Computed values

When orthorhombic TaMnAl [Cmcm] is calculated with DFT (r2SCAN), the calculated density is 9.73 g/cm³, the decomposition energy (negative if stable) is -26 meV/atom, the energy of cohesion is 5.24 eV atom⁻¹ and the Fermi-level density of states is 0.59 per eV per atom.

When tetragonal CoIr8 [I4/mmm] is calculated with DFT (r2SCAN), the calculated density is 21.18 g/cm³, the decomposition energy (negative if stable) is 25 meV/atom, the energy of cohesion is 6.83 eV atom⁻¹ and the Fermi-level density of states is 0.93 per eV per atom.

When tetragonal Na4RuO4 [I4/m] is calculated with DFT (r2SCAN), the calculated density is 3.61 g/cm³ and the decomposition energy (negative if stable) is 45 meV/atom.

When Nb8Mo8Al4C12O [P63/mmc] (no spin) is calculated with DFT (r2SCAN), the calculated density is 7.33 g/cm³, the energy of cohesion is 6.73 eV atom⁻¹ and the Fermi-level density of states is 0.39 per eV per atom.

We ran hybrid DFT (HSE06) on orthorhombic ordered Cd0.5Zn0.5Te [Pmn2_1] and found that its calculated density is 5.619 g/cm³ and its average nearest-neighbour interatomic distance is 2.701 Å.

When tetragonal CoIn3 [P4_2/mnm] is calculated with revTPSS, the calculated density is 8.44 g/cm³ and the Fermi-level density of states is 0.23 per eV per atom.

We ran r2SCAN+rVV10 on amorphous B2O3/TiO2-doped SiO2 (9.9 mol% B2O3 and 6.6 mol% TiO2) (remark: a learned potential made the glass) and found that its mass density (ρ) is 2.190 g/cm³, its elastic modulus is 53.633 GPa, its average cation coordination is 3.838, its avg. bond length is 1.600 Å and its formation energy per atom (E_form) is -2.908 eV atom⁻¹.

We ran r2SCAN+D4 on orthorhombic SbSeBr [Pnma] and found that its calculated density is 5.29 g/cm³ and its decomposition energy (negative if stable) is -34 meV/atom. Experimentally, it has a density of 5.57 g/cm³ (298 K, X-ray).

When Mo64Nb36 glass is calculated with DFT (r2SCAN) (remark: a learned potential made the glass), the mass density (ρ) is 9.275 g/cm³, the average coordination number Z is 12.88, the avg. bond length is 2.940 Å and the formation energy per atom (E_form) is 0.260 eV atom⁻¹.

We ran DFT (r2SCAN) on Zr3Re3OsBe2 [P4322] and found that its calculated density is 12.11 g/cm³, its decomposition energy (negative if stable) is 90 meV/atom, its energy of cohesion is 6.52 eV atom⁻¹ and its Fermi-level density of states is 0.64 per eV per atom.

We ran DFT (r2SCAN) on rhombohedral ZnGa10O16 [R3m] and found that its calculated density is 6.04 g/cm³, its decomposition energy (negative if stable) is 23 meV/atom and its energy of cohesion is 4.83 eV atom⁻¹.

We ran DFT (r2SCAN) on Ba24Sc23O56(AsO4) [Pm] and found that its calculated density is 5.27 g/cm³, its decomposition energy (negative if stable) is 33 meV/atom and its energy of cohesion is 6.28 eV atom⁻¹.

When rhombohedral BaSn2Sb2 [R-3m] is calculated with DFT (r2SCAN), the calculated density is 5.89 g/cm³, the decomposition energy (negative if stable) is 12 meV/atom and the Fermi-level density of states is 0.01 per eV per atom.

We ran vdW-DF-cx on trigonal In2As2Te5 [P-3m1] and found that its calculated density is 6.61 g/cm³, its decomposition energy (negative if stable) is 42 meV/atom and its Fermi-level density of states is 0.41 per eV per atom.

When tetragonal La2InO2 [I4/mmm] is calculated with DFT (r2SCAN), the calculated density is 5.93 g/cm³, the decomposition energy (negative if stable) is 20 meV/atom and the energy of cohesion is 5.85 eV atom⁻¹.

When amorphous Si50Y41Al9 oxide is calculated with a learned potential, the mass density (ρ) is 3.610 g/cm³, the number of atoms per unit volume is 73.895 atoms/nm³ and the mean coordination of the cations is 5.102.

We ran DFT (r2SCAN) on trigonal CaNi5Pt42 [P-3m1] and found that its calculated density is 19.58 g/cm³, its decomposition energy (negative if stable) is 19 meV/atom, its energy of cohesion is 5.60 eV atom⁻¹ and its Fermi-level density of states is 1.20 per eV per atom.

We ran DFT (r2SCAN) on ZrW2HfC4 [C2/m] and found that its calculated density is 12.50 g/cm³, its average nearest-neighbour interatomic distance is 2.218 Å, its unit cell dimension a is 10.57 Å, its b is 3.176 Å, its c lattice constant is 5.507 Å and its conventional unit cell angle β is 100.0 degrees.

We ran DFT (r2SCAN) on trigonal HfMnNiZn2Ge4 [P3m1] and found that its calculated density is 7.29 g/cm³, its decomposition energy (negative if stable) is 51 meV/atom, its energy of cohesion is 3.90 eV atom⁻¹ and its Fermi-level density of states is 0.17 per eV per atom.

We ran r2SCAN+rVV10 on tetragonal Ag2MgGeO4 [I-4] and found that its calculated density is 5.77 g/cm³, its decomposition energy (negative if stable) is 57 meV/atom and its energy of cohesion is 4.46 eV atom⁻¹.

We ran DFT (r2SCAN) on cubic Sc6TiSe8 [Fm-3m] and found that its calculated density is 4.95 g/cm³.

We ran DFT (r2SCAN) on TlLaTe2 [R-3m] and found that its calculated density is 6.48 g/cm³, its decomposition energy (negative if stable) is -32 meV/atom and its energy of cohesion is 3.99 eV atom⁻¹.

When LaAuZn [P-6m2] is calculated with DFT (r2SCAN), the calculated density is 9.502 g/cm³, the average nearest-neighbour interatomic distance is 2.867 Å, the unit cell dimension a is 4.614 Å, the c lattice constant is 3.804 Å and the mean Au-site bond distance (CN = 3) is 2.664 Å.

We ran DFT (r2SCAN) on trigonal ordered Na0.5Li2.5MgV4B9F [P3m1] and found that its calculated density is 3.49 g/cm³, its energy of cohesion is 5.40 eV atom⁻¹ and its Fermi-level density of states is 0.309 per eV per atom.